Within r²SCAN+U, CaMnO3 [P6_322, #182] is found to have a Bader partial charge averaged over Ca sites of 1.63 e, a Bader partial charge averaged over Mn sites of 1.94 e and a Bader partial charge averaged over O sites of -1.19 e.